crystal & symmetry & method & result \\
\hline
hexagonal ScRhAs & No. 189 & DFT-PBE & net moment 0.00 μB/formula unit \\
cubic Nb$_3$Pd & No. 223 & DFT-r2SCAN & total magnetic moment per formula unit 0.00 Bohr magnetons \\